DFT results

LiMgAuSn [F-43m] | r²SCAN+rVV10 | unit cell volume 287.2 Å³ | number of atoms in the cell 16